Calculations on fluorine substituting for oxygen in La20Al20O60 glass (at.%) (avg. over sites, E_F = 0 at the VBM, F2 and O2 molecule references) with HSE06 hybrid DFT (remark: this method failed its lab check; a learned potential made the glass) yield a formation energy of the +1 charge state of -3.58 eV.
Calculations on a fluorine interstitial in N57.14Si42.86 glass (average over sites, Fermi level at the valence band maximum, referenced to the F2 molecule) with r2SCAN meta-GGA (remark: the same calculation in HSE06 failed its lab check in oxides; a learned potential made the glass) yield a formation energy of the 0 charge state of -1.63 eV and a formation energy of the -1 charge state of -1.53 eV.
Calculations on vanadium substituting for tantalum in Ta28.57O71.43 glass (at.%) (site-averaged, E_F at the VBM, referenced to bcc V and bcc Ta) with r2SCAN meta-GGA (remark: the same calculation in HSE06 failed its lab check; a learned potential made the glass) yield a formation energy of the +1 charge state of 2.21 eV, a formation energy of the 0 charge state of 2.42 eV, a formation energy of the -1 charge state of 4.62 eV, a formation energy of the -2 charge state of 7.44 eV and a formation energy of the -3 charge state of 11.06 eV.
Calculations on titanium substituting for silicon in Na22.22Si22.22O55.56 glass (at.%) (site average, Fermi energy at the valence-band edge, reference phases ω-Ti and pure Si) with r2SCAN meta-GGA (remark: the same calculation in HSE06 failed its lab check; a learned potential made the glass) yield a formation energy of the +1 charge state of -0.42 eV, a formation energy of the 0 charge state of -0.73 eV, a formation energy of the -1 charge state of 3.16 eV and a formation energy of the -2 charge state of 7.75 eV.
With r2SCAN meta-GGA, we obtain for a vacancy on the lanthanum site in La40O60 glass (at.%) (mean over sites, Fermi level at the valence band's top, against double hcp La) (remark: the same calculation in HSE06 failed its lab check; a learned potential made the glass) a formation energy of the -1 charge state of 10.93 eV, a formation energy of the -2 charge state of 12.34 eV and a formation energy of the -3 charge state of 12.75 eV.
Calculations on a nickel interstitial in In40O60 glass (at.%) (averaged over sites, Fermi level at the valence band maximum, referenced to fcc Ni) with r2SCAN meta-GGA (remark: the same calculation in HSE06 failed its lab check; a learned potential made the glass) yield a formation energy of the +4 charge state of -3.03 eV, a formation energy of the +3 charge state of -3.44 eV and a formation energy of the +2 charge state of -2.86 eV.